Calculated properties

Within r2SCAN+rVV10, Li3Ba2US6 (C2/m) is found to have a unit cell volume (Z = 2) of 587.3 Å³ and a volume per atom of 24.47 Å³.
Sr2LaTaO6 (Pc) was studied in r2SCAN, where its unit cell volume (20 atoms) equals 299.4 Å³.
Within r2SCAN, Zn4HgTe5 (R3m) is found to have a unit cell volume (hexagonal axes) of 896.5 Å³ and a number of formula units Z of 3.
Within PBEsol, Zn3SSe2 (I-4m2) is found to have a unit cell volume (Z = 2) of 255.7 Å³.